DFT results

With DFT-r2SCAN, we obtain for orthorhombic Al2SiO5 (space group Pmmn, #59) a high-frequency dielectric constant ε_∞ (r2SCAN) of 2.90.
Calculations on Na2Sn2S3 (space group Cm) with DFT-r2SCAN yield a high-frequency dielectric constant ε_∞ (r2SCAN) of 6.08.
Calculations on orthorhombic BaBS3 (space group Pnnm, #58) with DFT-r2SCAN yield a high-frequency dielectric constant ε_∞ (r2SCAN) of 3.96.
With DFT-r2SCAN, we obtain for triclinic CdAg2GeTeSe3 (space group P1, #1) a high-frequency dielectric constant ε_∞ (r2SCAN) of 8.97.
Calculations on orthorhombic RbSi3As3 (space group Pmn21, #31) with DFT-r2SCAN yield a high-frequency dielectric constant ε_∞ (r2SCAN) of 7.54.
With DFT-r2SCAN, we obtain for orthorhombic Hg3K2Ge2Se8 (space group Aea2, #41) a high-frequency dielectric constant ε_∞ (r2SCAN) of 6.15.
With DFT-r2SCAN, we obtain for triclinic VAsO5 (space group P1, #1) a high-frequency dielectric constant ε_∞ (r2SCAN) of 3.13.
Calculations on cubic cadmium scandium oxide CdSc2O4 (space group Fd-3m, #227) with DFT-r2SCAN yield a high-frequency dielectric constant ε_∞ (r2SCAN) of 4.20.
With DFT-r2SCAN, we obtain for rhombohedral thallium gallium oxide TlGaO2 (space group R32, #155) a high-frequency dielectric constant ε_∞ (r2SCAN) of 5.29.
With DFT-r2SCAN, we obtain for chalcopyrite AgInS2 (space group I-42d) a high-frequency dielectric constant ε_∞ (r2SCAN) of 6.61.
With DFT-r2SCAN, we obtain for tetragonal MgGeAs2 (space group I-42d, #122) a high-frequency dielectric constant ε_∞ (r2SCAN) of 9.93.
Calculations on hexagonal calcium magnesium phosphide CaMg2P2 (space group P63/mmc, #194) with DFT-r2SCAN yield a high-frequency dielectric constant ε_∞ (r2SCAN) of 7.04.
Calculations on Ba2ZnMoO6 (space group Fm-3m) with DFT-r2SCAN yield a high-frequency dielectric constant ε_∞ (r2SCAN) of 4.94.
With DFT-r2SCAN, we obtain for monoclinic W2SnTi2PbO12 (space group Pc, #7) a high-frequency dielectric constant ε_∞ (r2SCAN) of 6.53.
Calculations on tetragonal Be2GeS4 (space group I-42m, #121) with DFT-r2SCAN yield a high-frequency dielectric constant ε_∞ (r2SCAN) of 5.64.
With DFT-r2SCAN, we obtain for orthorhombic PtSiSb (space group Pbca, #61) a high-frequency dielectric constant ε_∞ (r2SCAN) of 25.50.